Computed values

With HSE06, we obtain for scheelite-type RuRbO4 a sizes of the largest moments within atomic spheres (Ru) of 0.38 μB.